When In vacancy in InAlP2 (I-42d) (in the growth that favours it most) is calculated with r²SCAN with HSE06 band edges (remark: further charges may be stable), the formation energy E_f of the defect with charge +3 for a Fermi level at the top of the valence band is 1.37 eV, the formation energy E_f of the defect with charge +2 for a Fermi level at the top of the valence band is 2.04 eV, the formation energy E_f of the defect with charge +1 for a Fermi level at the top of the valence band is 2.55 eV, the formation energy E_f of the defect with charge 0 for a Fermi level at the top of the valence band is 4.22 eV, the formation energy E_f of the defect with charge -1 for a Fermi level at the top of the valence band is 4.76 eV and the formation energy E_f of the defect with charge -2 for a Fermi level at the top of the valence band is 5.96 eV.

When Cr_Cu in wurtzite-stannite Cu2HgGeS4 (Pmn21) (in the growth that favours it most) is calculated with r²SCAN with HSE06 band edges, the formation energy E_f of the defect with charge +3 for a Fermi level at the top of the valence band is 1.87 eV, the formation energy E_f of the defect with charge +2 for a Fermi level at the top of the valence band is 1.21 eV, the formation energy E_f of the defect with charge +1 for a Fermi level at the top of the valence band is 0.90 eV and the formation energy E_f of the defect with charge 0 for a Fermi level at the top of the valence band is 1.84 eV.

When N_Se in Ge2TeSe (R3m) (in the growth that favours it most) is calculated with r²SCAN+rVV10 with HSE06 band edges, the formation energy E_f of the defect with charge 0 for a Fermi level at the top of the valence band is 2.13 eV and the formation energy E_f of the defect with charge -1 for a Fermi level at the top of the valence band is 2.14 eV.

When V_B in Tl3BS3 (P21/m) (in the growth that favours it most) is calculated with r²SCAN with HSE06 band edges, the formation energy E_f of the defect with charge +2 for a Fermi level at the top of the valence band is -0.11 eV, the formation energy E_f of the defect with charge +1 for a Fermi level at the top of the valence band is -0.17 eV, the formation energy E_f of the defect with charge 0 for a Fermi level at the top of the valence band is 1.10 eV, the formation energy E_f of the defect with charge -1 for a Fermi level at the top of the valence band is 1.39 eV and the formation energy E_f of the defect with charge -3 for a Fermi level at the top of the valence band is 3.56 eV.

When Ge_P in pyrite-type platinum diphosphide (in the growth that favours it most) is calculated with r²SCAN with HSE06 band edges, the formation energy E_f of the defect with charge 0 for a Fermi level at the top of the valence band is 0.97 eV and the formation energy E_f of the defect with charge -1 for a Fermi level at the top of the valence band is 0.98 eV.

When K_Mg in K2Mg2AsP (P4mm) (in the growth that favours it most) is calculated with r²SCAN+rVV10 with HSE06 band edges (remark: further charges may be stable), the formation energy E_f of the defect with charge 0 for a Fermi level at the top of the valence band is 2.11 eV and the formation energy E_f of the defect with charge -1 for a Fermi level at the top of the valence band is 2.58 eV.

We ran r²SCAN+rVV10 with HSE06 band edges on Te on Sb's site in Ba4TiSb4 (P42/nmc) (in the growth that favours it most) (remark: further charges may be stable) and found that its formation energy E_f of the defect with charge +1 for a Fermi level at the top of the valence band is 0.12 eV and its formation energy E_f of the defect with charge 0 for a Fermi level at the top of the valence band is 0.94 eV.

We ran r²SCAN with HSE06 band edges on Cl_i in alpha-germanium (in the growth that favours it most) and found that its formation energy E_f of the defect with charge +1 for a Fermi level at the top of the valence band is 2.76 eV, its formation energy E_f of the defect with charge 0 for a Fermi level at the top of the valence band is 3.52 eV and its formation energy E_f of the defect with charge -1 for a Fermi level at the top of the valence band is 4.41 eV.

We ran r²SCAN+rVV10 with HSE06 band edges on As_S in aluminum thiophosphate (P-42c) (in the growth that favours it most) and found that its formation energy E_f of the defect with charge +1 for a Fermi level at the top of the valence band is 0.98 eV, its formation energy E_f of the defect with charge 0 for a Fermi level at the top of the valence band is 1.90 eV and its formation energy E_f of the defect with charge -1 for a Fermi level at the top of the valence band is 4.03 eV.

When As_Ga in Ga5As3Se3 (Pmm2) (site 1a at 0 0 0, in the growth that favours it most) is calculated with r²SCAN+rVV10 with HSE06 band edges, the formation energy E_f of the defect with charge 0 for a Fermi level at the top of the valence band is 1.70 eV.

When O vacancy in Ba2LaBiO6 (C2/m) (site 4i at 0.27 0 0.19, in the growth that favours it most) is calculated with r²SCAN with HSE06 band edges (remark: further charges may be stable), the formation energy E_f of the defect with charge +2 for a Fermi level at the top of the valence band is -3.02 eV, the formation energy E_f of the defect with charge +1 for a Fermi level at the top of the valence band is -0.88 eV and the formation energy E_f of the defect with charge 0 for a Fermi level at the top of the valence band is 1.25 eV.

When Ca_Cs in CsOH·3H2O (P21/c) (in the growth that favours it most) is calculated with r²SCAN+rVV10 with HSE06 band edges, the formation energy E_f of the defect with charge +1 for a Fermi level at the top of the valence band is -1.91 eV and the formation energy E_f of the defect with charge 0 for a Fermi level at the top of the valence band is 3.81 eV.

When Li_Ca in brownmillerite-type dicalcium aluminate (in the growth that favours it most) is calculated with r²SCAN with HSE06 band edges (remark: further charges may be stable), the formation energy E_f of the defect with charge +1 for a Fermi level at the top of the valence band is 2.17 eV, the formation energy E_f of the defect with charge 0 for a Fermi level at the top of the valence band is 1.67 eV and the formation energy E_f of the defect with charge -1 for a Fermi level at the top of the valence band is 2.76 eV.

We ran r²SCAN+rVV10 with HSE06 band edges on S_W in tungsten disulphide (P-6m2) (site 2h at 1/3 2/3 0.32, in the growth that favours it most) (remark: further charges may be stable) and found that its formation energy E_f of the defect with charge 0 for a Fermi level at the top of the valence band is 3.48 eV, its formation energy E_f of the defect with charge -1 for a Fermi level at the top of the valence band is 4.40 eV and its formation energy E_f of the defect with charge -2 for a Fermi level at the top of the valence band is 5.71 eV.

We ran r²SCAN+rVV10 with HSE06 band edges on V_Cd in magnesium cadmium telluride (MgCd4Te5) (R3m) (site 3a at 0 0 0.2, in the growth that favours it most) and found that its formation energy E_f of the defect with charge -2 for a Fermi level at the top of the valence band is 2.97 eV.

When H_i in AgCuCdSiSe4 (I-4) (in the growth that favours it most) is calculated with r²SCAN with HSE06 band edges, the formation energy E_f of the defect with charge +1 for a Fermi level at the top of the valence band is 0.89 eV and the formation energy E_f of the defect with charge -1 for a Fermi level at the top of the valence band is 2.80 eV.